Simulation summary

At the r2SCAN with HSE06's shift level, amorphous SiO₂-doped Al₂O₃ (16.5 mol% SiO₂) (remark: a learned potential made the glass) shows a calculated E_g (Tauc) of 5.640 eV and a refractive index at 633 nm of 1.679. At the r2SCAN with HSE06's shift level, amorphous Hf₀.₉₂Si₀.₀₈OxNy (N/(N+O) = 0.48) (remark: a learned potential made the glass) shows a calculated E_g (Tauc) of 3.262 eV and a refractive index at 633 nm of 2.448. At the r2SCAN with HSE06's shift level, amorphous Te₆₃Sb₂₀Se₁₁Ge₆ (remark: a learned potential made the glass; this method failed a lab check: Tauc gap, between like materials) shows a calculated E_g (Tauc) of 0.629 eV. According to r2SCAN with HSE06's shift, amorphous Al34Hf33Si33 oxide (remark: a learned potential made the glass) has a calculated E_g (Tauc) of 5.91 eV and a refractive index at 633 nm of 1.774. At the r2SCAN with HSE06's shift level, amorphous Se₇₇Ge₂₃ (remark: a learned potential made the glass; this method failed a lab check: Tauc gap, between like materials) shows a calculated E_g (Tauc) of 1.75 eV. At the r2SCAN with HSE06's shift level, amorphous Al39Si31Hf21Zr9 oxide (remark: a learned potential made the glass) shows a calculated E_g (Tauc) of 5.78 eV and a refractive index at 633 nm of 1.773. According to r2SCAN with HSE06's shift, amorphous Ta₂O₅-ZrO₂ (33.3 mol% Ta₂O₅, balance ZrO₂) (remark: a learned potential made the glass) has a calculated E_g (Tauc) of 4.815 eV and a refractive index at 633 nm of 2.170. According to r2SCAN with HSE06's shift, amorphous ZnO-SiO₂-WO₃ (28 mol% SiO₂ and 17 mol% WO₃, balance ZnO) (remark: a learned potential made the glass) has a calculated E_g (Tauc) of 4.33 eV and a refractive index at 633 nm of 1.828. At the r2SCAN with HSE06's shift level, amorphous Ti₀.₅₉Si₀.₄₁O₂ (remark: a learned potential made the glass) shows a calculated E_g (Tauc) of 4.454 eV and a refractive index at 633 nm of 1.927. According to r2SCAN with HSE06's shift, amorphous Te₄₉Ge₃₇Sb₁₄ (remark: a learned potential made the glass; this method failed a lab check: Tauc gap, between like materials) has a calculated E_g (Tauc) of 0.414 eV. According to r2SCAN with HSE06's shift, amorphous SiO₂-MgO (43 mol% MgO, balance SiO₂) (remark: a learned potential made the glass) has a calculated E_g (Tauc) of 5.896 eV and a refractive index at 633 nm of 1.569. According to r2SCAN with HSE06's shift, amorphous Ge₃₆Sb₃₂S₃₂ (remark: a learned potential made the glass; this method failed a lab check: Tauc gap, between like materials) has a calculated E_g (Tauc) of 0.442 eV. At the r2SCAN with HSE06's shift level, amorphous HfO₂-Ta₂O₅-SiO₂ (24.2 mol% Ta₂O₅ and 6.2 mol% SiO₂, balance HfO₂) (remark: a learned potential made the glass) shows a calculated E_g (Tauc) of 4.894 eV and a refractive index at 633 nm of 2.065. According to r2SCAN with HSE06's shift, amorphous Al₀.₆₁Si₀.₃₉OxNy (N/(N+O) = 0.22) (remark: a learned potential made the glass) has a calculated E_g (Tauc) of 5.325 eV and a refractive index at 633 nm of 1.710.